Simulation summary

| Crystal | Symmetry | Theory | Result |
|---|---|---|---|
| LaY2AlN | P4/mmm | r2SCAN | main component Vzz of the EFG tensor at Al 0.74 ×10²¹ V/m²; EFG asymmetry parameter η at the Al site 0.00; Al quadrupolar coupling magnitude 2.63 MHz; highest zero-field quadrupole resonance frequency of the Al nuclei 0.789 MHz; main component Vzz of the EFG tensor at N -1.40 ×10²¹ V/m²; EFG asymmetry parameter η at the N site 0.00 |
| Ba7Ti2Nb4O21 | R-3m | r2SCAN | main component Vzz of the EFG tensor at Ti 2.87 ×10²¹ V/m²; EFG asymmetry parameter η at the Ti site 0.00; Ti quadrupolar coupling magnitude 17.1 MHz; highest zero-field quadrupole resonance frequency of the Ti nuclei 3.67 MHz |
| Ti2Co2PdAl5 | P4/mbm | r2SCAN | main component Vzz of the EFG tensor at Ti -6.73 ×10²¹ V/m²; EFG asymmetry parameter η at the Ti site 0.20; Ti quadrupolar coupling magnitude 40.2 MHz; highest zero-field quadrupole resonance frequency of the Ti nuclei 8.57 MHz; main component Vzz of the EFG tensor at Co 4.30 ×10²¹ V/m²; EFG asymmetry parameter η at the Co site 0.65 |
| MnIrAsO6 | P-31c | r2SCAN+U | main component Vzz of the EFG tensor at Mn -0.26 ×10²¹ V/m²; EFG asymmetry parameter η at the Mn site 0.00; Mn quadrupolar coupling magnitude 2.08 MHz; highest zero-field quadrupole resonance frequency of the Mn nuclei 0.625 MHz; main component Vzz of the EFG tensor at As 2.60 ×10²¹ V/m²; EFG asymmetry parameter η at the As site 0.00 |
| natrochalcite-type RbCu2H3Se2O10 | - | r2SCAN+U | main component Vzz of the EFG tensor at Rb -2.08 ×10²¹ V/m²; EFG asymmetry parameter η at the Rb site 0.46; Rb quadrupolar coupling magnitude 6.70 MHz; highest zero-field quadrupole resonance frequency of the Rb nuclei 3.46 MHz; main component Vzz of the EFG tensor at Cu -20.2 ×10²¹ V/m²; EFG asymmetry parameter η at the Cu site 0.32 |
| C16H19BrO2S | P-1 | r2SCAN+rVV10 | main component Vzz of the EFG tensor at S -18.8 ×10²¹ V/m²; EFG asymmetry parameter η at the S site 0.30; S quadrupolar coupling magnitude 31.5 MHz; highest zero-field quadrupole resonance frequency of the S nuclei 16.0 MHz; main component Vzz of the EFG tensor at Br 73.3 ×10²¹ V/m²; EFG asymmetry parameter η at the Br site 0.02 |
| YOF | Pnma | r2SCAN | main component Vzz of the EFG tensor at F -1.18 ×10²¹ V/m²; EFG asymmetry parameter η at the F site 0.38 |
| YZrPd2 | Amm2 | r2SCAN | main component Vzz of the EFG tensor at Y 3.92 ×10²¹ V/m²; EFG asymmetry parameter η at the Y site 0.80; main component Vzz of the EFG tensor at Zr 0.82 ×10²¹ V/m²; EFG asymmetry parameter η at the Zr site 0.08; Zr quadrupolar coupling magnitude 3.50 MHz; highest zero-field quadrupole resonance frequency of the Zr nuclei 1.05 MHz |
| Ba6PoO8 | Fm-3m | r2SCAN | main component Vzz of the EFG tensor at Ba 15.7 ×10²¹ V/m²; EFG asymmetry parameter η at the Ba site 0.70; Ba quadrupolar coupling magnitude 89.4 MHz; highest zero-field quadrupole resonance frequency of the Ba nuclei 48.2 MHz; main component Vzz of the EFG tensor at Po 0.00 ×10²¹ V/m² |
| Tl2SrNpSe4 | P2/m | r2SCAN+rVV10 | main component Vzz of the EFG tensor at Sr 2.66 ×10²¹ V/m²; EFG asymmetry parameter η at the Sr site 0.78; Sr quadrupolar coupling magnitude 19.6 MHz; highest zero-field quadrupole resonance frequency of the Sr nuclei 3.10 MHz |
| Cs2BaPu2O7 | I4/mmm | r2SCAN+U | main component Vzz of the EFG tensor at Cs 2.59 ×10²¹ V/m²; EFG asymmetry parameter η at the Cs site 0.04; Cs quadrupolar coupling magnitude 0.215 MHz; highest zero-field quadrupole resonance frequency of the Cs nuclei 0.046 MHz; main component Vzz of the EFG tensor at Ba -2.22 ×10²¹ V/m²; EFG asymmetry parameter η at the Ba site 0.04 |
| ReTeS | F-43m | r2SCAN | main component Vzz of the EFG tensor at Re -3.11 ×10²¹ V/m²; EFG asymmetry parameter η at the Re site 0.00; Re quadrupolar coupling magnitude 146 MHz; highest zero-field quadrupole resonance frequency of the Re nuclei 43.7 MHz; main component Vzz of the EFG tensor at Te -16.8 ×10²¹ V/m²; EFG asymmetry parameter η at the Te site 0.00 |
| Hf2CrFe3 | R-3m | r2SCAN | main component Vzz of the EFG tensor at Hf 4.42 ×10²¹ V/m²; EFG asymmetry parameter η at the Hf site 0.00; Hf quadrupolar coupling magnitude 360 MHz; highest zero-field quadrupole resonance frequency of the Hf nuclei 77.1 MHz; main component Vzz of the EFG tensor at Cr -0.73 ×10²¹ V/m²; EFG asymmetry parameter η at the Cr site 0.00 |
| NiScF6 | R-3 | r2SCAN+U | main component Vzz of the EFG tensor at Ni 15.7 ×10²¹ V/m²; EFG asymmetry parameter η at the Ni site 0.00; Ni quadrupolar coupling magnitude 61.4 MHz; highest zero-field quadrupole resonance frequency of the Ni nuclei 30.7 MHz; main component Vzz of the EFG tensor at Sc -0.33 ×10²¹ V/m²; EFG asymmetry parameter η at the Sc site 0.00 |
| CaAuSn | Imm2 | r2SCAN | main component Vzz of the EFG tensor at Sn 15.1 ×10²¹ V/m²; EFG asymmetry parameter η at the Sn site 0.02 |
| Pb2NpO5 | Immm | r2SCAN+U | main component Vzz of the EFG tensor at Pb 14.0 ×10²¹ V/m²; EFG asymmetry parameter η at the Pb site 0.90 |
| BiSnSbO6 | P-31c | r2SCAN | main component Vzz of the EFG tensor at Sb 4.81 ×10²¹ V/m²; EFG asymmetry parameter η at the Sb site 0.00; Sb quadrupolar coupling magnitude 63.2 MHz; highest zero-field quadrupole resonance frequency of the Sb nuclei 19.0 MHz; main component Vzz of the EFG tensor at O -9.34 ×10²¹ V/m²; EFG asymmetry parameter η at the O site 0.45 |
| Zr5In4Ga | P4/mmm | r2SCAN | main component Vzz of the EFG tensor at Ga -9.68 ×10²¹ V/m²; EFG asymmetry parameter η at the Ga site 0.00; Ga quadrupolar coupling magnitude 40.0 MHz; highest zero-field quadrupole resonance frequency of the Ga nuclei 20.0 MHz |
| La5SeS4 | Immm | r2SCAN+rVV10 | main component Vzz of the EFG tensor at Se -1.86 ×10²¹ V/m²; EFG asymmetry parameter η at the Se site 0.24 |
| CsCdZnCl5 | C2/c | r2SCAN+rVV10 | main component Vzz of the EFG tensor at Zn -1.08 ×10²¹ V/m²; EFG asymmetry parameter η at the Zn site 0.41; Zn quadrupolar coupling magnitude 3.18 MHz; highest zero-field quadrupole resonance frequency of the Zn nuclei 0.923 MHz |
| SrLa2Ni2 | P4/mbm | r2SCAN | main component Vzz of the EFG tensor at Sr 3.87 ×10²¹ V/m²; EFG asymmetry parameter η at the Sr site 0.00; Sr quadrupolar coupling magnitude 28.6 MHz; highest zero-field quadrupole resonance frequency of the Sr nuclei 4.76 MHz; main component Vzz of the EFG tensor at La 9.77 ×10²¹ V/m²; EFG asymmetry parameter η at the La site 0.00 |
| SnIrS3 | P21/m | r2SCAN+rVV10 | main component Vzz of the EFG tensor at Sn -4.91 ×10²¹ V/m²; EFG asymmetry parameter η at the Sn site 0.36 |
| VW5Mo2 | I4/mmm | r2SCAN | main component Vzz of the EFG tensor at V -0.09 ×10²¹ V/m²; EFG asymmetry parameter η at the V site 0.00; V quadrupolar coupling magnitude 0.114 MHz; highest zero-field quadrupole resonance frequency of the V nuclei 0.024 MHz; main component Vzz of the EFG tensor at Mo -0.74 ×10²¹ V/m²; EFG asymmetry parameter η at the Mo site 0.58 |
| InGa2Al | Pmmm | r2SCAN | main component Vzz of the EFG tensor at In -7.05 ×10²¹ V/m²; EFG asymmetry parameter η at the In site 0.38; In quadrupolar coupling magnitude 132 MHz; highest zero-field quadrupole resonance frequency of the In nuclei 21.7 MHz; main component Vzz of the EFG tensor at Ga -1.67 ×10²¹ V/m²; EFG asymmetry parameter η at the Ga site 0.55 |
| BaCaLa2Ru | P4/mmm | r2SCAN | main component Vzz of the EFG tensor at Ru -12.4 ×10²¹ V/m²; EFG asymmetry parameter η at the Ru site 0.00; Ru quadrupolar coupling magnitude 138 MHz; highest zero-field quadrupole resonance frequency of the Ru nuclei 41.5 MHz |
| PdPt8Al2 | C2/m | r2SCAN | main component Vzz of the EFG tensor at Pd -1.49 ×10²¹ V/m²; Pd quadrupolar coupling magnitude 23.8 MHz; highest zero-field quadrupole resonance frequency of the Pd nuclei 6.67 MHz; main component Vzz of the EFG tensor at Al -1.32 ×10²¹ V/m²; EFG asymmetry parameter η at the Al site 0.54 |
| La5Rh2O12 | C2/m | r2SCAN | main component Vzz of the EFG tensor at Rh -9.67 ×10²¹ V/m²; EFG asymmetry parameter η at the Rh site 0.24 |
| Sc6NiTe2 | P-62m | r2SCAN | main component Vzz of the EFG tensor at Ni 8.08 ×10²¹ V/m²; EFG asymmetry parameter η at the Ni site 0.00; Ni quadrupolar coupling magnitude 31.6 MHz; highest zero-field quadrupole resonance frequency of the Ni nuclei 15.8 MHz; main component Vzz of the EFG tensor at Te -10.1 ×10²¹ V/m²; EFG asymmetry parameter η at the Te site 0.00 |
| Rb2Au2PaTe4 | C2/m | r2SCAN+rVV10 | main component Vzz of the EFG tensor at Rb 1.07 ×10²¹ V/m²; Rb quadrupolar coupling magnitude 3.44 MHz; highest zero-field quadrupole resonance frequency of the Rb nuclei 1.98 MHz |
| TiCo6Ga5 | Cmmm | r2SCAN | main component Vzz of the EFG tensor at Ti -0.36 ×10²¹ V/m²; EFG asymmetry parameter η at the Ti site 0.00; Ti quadrupolar coupling magnitude 2.14 MHz; highest zero-field quadrupole resonance frequency of the Ti nuclei 0.458 MHz |
| Ba2Bi2S5 | C2/m | r2SCAN+rVV10 | main component Vzz of the EFG tensor at Ba 4.27 ×10²¹ V/m²; EFG asymmetry parameter η at the Ba site 0.33; Ba quadrupolar coupling magnitude 24.3 MHz; highest zero-field quadrupole resonance frequency of the Ba nuclei 12.4 MHz; main component Vzz of the EFG tensor at Bi 17.0 ×10²¹ V/m²; EFG asymmetry parameter η at the Bi site 0.40 |
| MnGa2Se4 | P-42m | r2SCAN+rVV10 | main component Vzz of the EFG tensor at Mn -1.79 ×10²¹ V/m²; EFG asymmetry parameter η at the Mn site 0.00; Mn quadrupolar coupling magnitude 14.3 MHz; highest zero-field quadrupole resonance frequency of the Mn nuclei 4.28 MHz; main component Vzz of the EFG tensor at Ga -0.66 ×10²¹ V/m²; EFG asymmetry parameter η at the Ga site 0.58 |